First-principles data

Sn3Si4Ge7 (R3m) by r2SCAN -> volume of the conventional unit cell (hexagonal axes, 42 atoms) 1026 Å³
MnB4 (P21/c) by r2SCAN -> unit-cell volume 144.2 Å³, number of atoms in the cell 20
AgAl3 (I4/mmm) by PBE -> volume of the unit cell 135.7 Å³, number of formula units Z 2
CrSbTe (P21/c) by r²SCAN+rVV10 -> unit cell volume 299.5 Å³, number of atoms in the cell 12
V3Si2O5(OH)4 (P31m) by r²SCAN+U+rVV10 -> unit cell volume (Z = 1) 181.8 Å³
CaLa2Au (Cmcm) by r2SCAN -> cell volume (Z = 4) 525.0 Å³
Cs3RbBr8 (Cm) by PET-OMat-S+D3(BJ) (machine-learned potential) -> cell volume (24 atoms) 1079 Å³
Tc2Al (I4/mmm) by r2SCAN -> unit cell volume (Z = 2) 83.46 Å³
MgPdO3 (P6322) by r²SCAN+D3(BJ) -> unit cell volume (10 atoms) 110.0 Å³
AlGa5Si6P6 (Cm) by PBEsol -> unit cell volume (Z = 2) 724.1 Å³, volume per atom 20.11 Å³
Mn2TiO6 (P1) by r²SCAN+rVV10 -> cell volume V (Z = 2) 180.0 Å³, volume per atom 10.00 Å³
KSr2AsCl2 (P-6m2) by r2SCAN -> unit-cell volume (Z = 1) 190.9 Å³, volume per atom 31.82 Å³
Pb4SnGe (P4/mmm) by PBE -> cell volume V 200.5 Å³, number of atoms in the cell 6
NaPSe3 (C2/m) by HSE06 -> unit cell volume (Z = 4) 553.6 Å³
CrMoCN (P3m1) by PET-OMat-S (machine-learned potential) -> volume of the unit cell (Z = 1) 37.51 Å³
BaW2O7 (P21/c) by r2SCAN -> cell volume V 575.6 Å³, number of atoms in the cell 40
TiNi4Al (F-43m) by CHGNet 0.3.0 (machine-learned potential) -> volume of the conventional unit cell 291.9 Å³, number of formula units Z 4, volume per atom 12.16 Å³
Ta5B6 (Cmmm) by PBE -> cell volume (Z = 2) 236.7 Å³
V2OsIr2Zn (P-4m2) by r2SCAN -> cell volume V 163.7 Å³, number of atoms in the cell 12, volume per atom 13.64 Å³
Ga6NP4As (P3m1) by OFR2 -> volume of the conventional unit cell 227.0 Å³, number of atoms in the cell 12
ErMo5 (P4/mmm) by PBEsol -> volume of the conventional unit cell 99.57 Å³, number of atoms in the cell 6, volume per atom 16.59 Å³
Hg2Cd6S7Se (P3m1) by r2SCAN -> cell volume (16 atoms) 417.6 Å³
HfPbO4 (Cmmm) by PBE -> volume of the conventional unit cell 164.2 Å³, number of atoms in the cell 12
Li3Mg3P2N (I-4m2) by r2SCAN -> conventional cell volume 258.1 Å³, number of formula units Z 2, volume per atom 14.34 Å³
C8H26In2N4 (P-1) by rVV10 -> cell volume (40 atoms) 355.5 Å³
NaAg3Li4Se4 (P-43m) by PBE -> volume of the unit cell (12 atoms) 252.1 Å³
Pt4CuAgGa2 (Cmmm) by rev-vdW-DF2 -> cell volume V 236.9 Å³, number of formula units Z 2
Bi2OSe2 (Cmc21) by LDA -> unit-cell volume 470.8 Å³, number of formula units Z 4
Zn2STe (P3m1) by LDA -> unit cell volume 181.4 Å³, number of atoms in the cell 8, volume per atom 22.67 Å³
Mg6SnSiNF (F-43m) by HSE06 -> conventional cell volume (Z = 4) 656.8 Å³
ZrTaN3 (Pnma) by r2SCAN -> conventional cell volume 230.6 Å³, number of formula units Z 4, volume per atom 11.53 Å³
Li4SiGeS6 (Cm) by PET-MAD-S 1.6 (machine-learned potential) -> unit cell volume (24 atoms) 473.9 Å³